Simulation summary

According to r2SCAN, CaCu4Y (F-43m) has a cell volume per atom of 16.9 Å³/atom.
According to HSE06, TiIrCu (Cmcm) has a cell volume per atom of 14.0 Å³/atom.
At the r2SCAN+rVV10 level, SbSe3Te2Y6 (C2/m) shows a cell volume per atom of 26.3 Å³/atom.
According to r2SCAN+rVV10, LaPSe (Pnma) has a cell volume per atom of 24.8 Å³/atom.
According to r2SCAN, AuBaGe3 (I4mm) has a cell volume per atom of 22.7 Å³/atom.
At the PBEsol level, AlCu2GaY (I4mm) (at 5 GPa) shows a cell volume per atom of 16.2 Å³/atom.
At the r2SCAN level, CsRbLi4BiSb (Pmm2) (at 4 GPa) shows a cell volume per atom of 26.7 Å³/atom.
At the r2SCAN+rVV10 level, AsS3Sb (P21) shows a cell volume per atom of 26.3 Å³/atom.